Calculated properties

r2SCAN meta-GGA predicts that Sc2NiIr3Si4 (No. 115) has a hyperbolic window width of 0.00 eV and an average interband ε₂ between 800 and 2500 nm of 47.
r2SCAN meta-GGA predicts that Hf3Au4Al2 (No. 12) has a hyperbolic window width of 0.00 eV and an average interband ε₂ between 800 and 2500 nm of 26.